GaTaF6 (Fm-3m, no. 225), (100) facet, F termination above GaTaF4 | r²SCAN | energy of occupied surface states above the valence band maximum 0.43 eV | mean in-plane tensile surface stress 0.0 N/m
Cu4O (Imma, no. 74) | r²SCAN | atomic volume 11 Å³ per atom
NbMnGa (I4mm, no. 107) | PBEsol | electronic DOS in a window of about ±0.2 eV centered on the Fermi energy 1.109 states/eV per atom | mean Fermi velocity ⟨v_F⟩ 1.929 10⁵ m/s | degree of spin polarisation around E_F -3.37 % | G_Hill 52.30 GPa | isotropic Young's modulus in the Voigt–Reuss–Hill (VRH) scheme 143.1 GPa | elastic constant C11 259.1 GPa
NiSb/ZnO (10-10) interface | r²SCAN | interfacial energy σ 1.21 J m-2
Hf2Te3Se (P-3m1, no. 164) | r2SCAN+rVV10 | E_f -1.1 eV/atom
amorphous 62.3HfO2·16.9Y2O3·13Al2O3·7.8ZrO2 | r2SCAN+rVV10 (remark: a learned potential made the glass) | Cahill–Pohl κ_min at 300 K 0.97 W m-1 K-1 | Cahill-Pohl minimum thermal conductivity at high temperature 1.1 W m-1 K-1 | longitudinal sound velocity 5.09 km s⁻¹ | transverse sound speed c_T 2.74 km s⁻¹
C16H10ZnN4O2 (P-1, no. 2), at 3 GPa | r2SCAN+D3(BJ) | lattice constant a 3.470 Å | lattice parameter b 8.291 Å | cell length c 10.23 Å | density 2.079 g/cm^3 | nearest-neighbor distance averaged over all atoms 1.196 Å | smallest first-neighbour distance of carbon 1.078 Å
NbMo8 (I4/mmm, no. 139), -0.5% biaxial strain in the (001) plane | r²SCAN | atomic volume 16 Å³ per atom
Ba3Sn2O7 (I4/mmm) | HSE06 | calculated band gap 3.6 eV
Ni6Ir7 (R-3m) | r²SCAN | largest atomic magnetic moment 0.94 Bohr magnetons | saturation magnetization 0.00 T | absolute DOS spin polarization at E_F 0.00 %
Cs2KGaSb2 (Ibam, no. 72) | r2SCAN+rVV10 | EFG tensor eigenvalue V_zz for Sb -26.3 ×10²¹ V/m² | EFG asymmetry parameter η at the Sb site 0.35 | magnitude of C_Q(Sb) 345 MHz | highest nuclear quadrupole resonance frequency of antimony 101 MHz
CaTi2O4 (Cmcm, no. 63), at 600 K | r2SCAN+U | 3rd-order/2nd-order force ratio in percent for thermal displacements with classical statistics 21 | % of heat-carrying phonon scattering from 4ph processes 14 | Wigner coherence term as a percentage of total κ_L 12
Cd3BeS4 (I-42m, no. 121), cadmium on the sulfur site (Cd_S) | r2SCAN with HSE06 band edges | FWHM at 300 K of the luminescence from hole capture by a centre of charge +1 0.41 eV
Zr4GeC2Bi (P-6m2) | r²SCAN | ε_1 at 633 nm 0.13 | imaginary part of the dielectric constant at a wavelength of 633 nm 16
C14H16MnN2O6 (P2_1/c, no. 14) | r2SCAN+rVV10 | calculated E_g (monolayer) 1.75 eV | calculated lowest spin-allowed direct gap of the isolated layer 1.83 eV
In4(P2S6)3 (P2_1/c, no. 14) | derived from AMSET without the carriers' screening of phonons (r2SCAN's bands fitted to HSE06's, with spin-orbit coupling), and from the phonons' Boltzmann equation (r2SCAN+rVV10) | ZT_max (p-type, T = 900 K, κ_ph scaled from 300 K) 0.202
Sr15Mg16Si16 (I4mm, no. 107) | r²SCAN | average vacancy-set energy 1.55 eV
HgBeTe2 (I-42d, no. 122), (102) facet | r2SCAN+rVV10 | VBM depth below vacuum 5.4 eV
Zn2AuGaTe4 (I-42m, no. 121) | r2SCAN+rVV10 shifted to the HSE06 gap | refractive index n (λ → ∞) 3.08 | high-frequency dielectric constant 9.48 | n at 589 nm 3.64 | long-wavelength birefringence 0.036 | optical birefringence at 589 nm 0.088 | direct optical absorption onset E_onset at 1 μm⁻¹ 1.37 eV
BaZnP (C2/m, no. 12) | r2SCAN+rVV10 | EFG tensor eigenvalue V_zz for Ba 11.9 ×10²¹ V/m² | EFG asymmetry parameter η at the Ba site 0.17 | magnitude of C_Q(Ba) 67.7 MHz | highest nuclear quadrupole resonance frequency of barium 34.0 MHz | EFG tensor eigenvalue V_zz for Zn 14.7 ×10²¹ V/m² | EFG asymmetry parameter η at the Zn site 0.01
ZrZnIn (Cmmm, no. 65) | r²SCAN | ħω_p (intraband, unscreened) 3.63 eV | minimum unscreened plasma energy over polarizations 2.95 eV | lowest plasmon energy 13.88 eV | opaque-surface solar absorptance α_sol 47 % | visible light transmittance of a 10 nm film 28 % | spectral width of the indefinite-permittivity range 0.00 eV
TiAuIn (F-43m) | r²SCAN | valence-band separation E_v1 − E_v2 0.00 eV
CuMn2F6 (C2/m, no. 12) | r2SCAN+U | atomic volume 12 Å³ per atom
Ti3TaN (Pm-3m, no. 221) | r²SCAN | electronic DOS in a window of about ±0.2 eV centered on the Fermi energy 0.521 states/eV per atom | directionally averaged bare plasma frequency 4.377 eV | ρ × λ (directional average) 11.90 10⁻¹⁶ Ω m²
V3Ge (100)/CdO (100) junction | r2SCAN+rVV10 | shortest nearest-neighbour distance across the interface 1.84 Å | interface dipole barrier 0.48 eV
SrRh2PdGa4 (R-3m, no. 166) | r²SCAN | Rh–Ga nearest-neighbor distance 2.54 Å | Pd–Ga nearest-neighbor distance 2.60 Å | Sr–Ga nearest-neighbor distance 3.20 Å
BP0.492As0.508 (F-43m), random alloy | HSE06 | calculated band gap 1.9 eV
BaCdPF (P4/nmm, no. 129) | r2SCAN + spin-orbit coupling | undoped conductivity σ divided by scattering time τ at 900 K 0.0013 ×10¹⁸ per Ω m s
V3B2 (P4/mbm), V 2p core level, reference: vanadium, in space group 229 | r²SCAN | Fermi-referenced E_B 512.49 eV | core-level shift 0.39 eV | initial-state contribution to the core-level shift 0.16 eV | final-state relaxation component of ΔBE 0.23 eV
Sr2CaPt4In3 (P-4m2, no. 115) | r²SCAN | spectral width of the indefinite-permittivity range 0.00 eV | average interband dielectric loss factor ε″ over the 800–2500 nm band 35
Ta2Te3S (P-6m2) | HSE06 | magnitude of the largest Ta magnetic moment within atomic spheres 0.41 Bohr magnetons
pyrochlore Y2Pt2O7 | r2SCAN + spin-orbit coupling (remark: The holes are so heavy that they may hop rather than move in bands, which the calculation assumes) | Seebeck coefficient α at 900 K without doping -784 μV K⁻¹